{"compound": "Ag5 Mg1 Sr1", "space_group": "I-4m2, no. 119", "system": "uniaxially strained by -0.75% along [001]", "method": "GGA-PBEsol", "computed band gap Eg [eV]": 0.00}
{"compound": "Sc2HfIr2", "space_group": "P-3m1", "method": "N12-SX", "electronic density of states near the Fermi level (within about 0.2 eV) [states/eV per atom]": 0.475}
{"compound": "Pd1 Pt5", "space_group": "C2/m, no. 12", "method": "EAM (force field)", "V/N [Å^3/atom]": 15.0}
{"compound": "Au1 Se1 Sn4 Te2", "space_group": "P2/m, no. 10", "method": "r2SCAN+rVV10", "imaginary part of the dielectric constant due to interband transitions at 0.5 eV": 67, "imaginary part of the dielectric constant due to interband transitions at 0.75 eV": 47, "imaginary part of the dielectric constant due to interband transitions at 1 eV": 47, "imaginary part of the dielectric constant due to interband transitions at 1.25 eV": 43, "imaginary part of the dielectric constant due to interband transitions at 1.5 eV": 37, "imaginary part of the dielectric constant due to interband transitions at 2 eV": 30}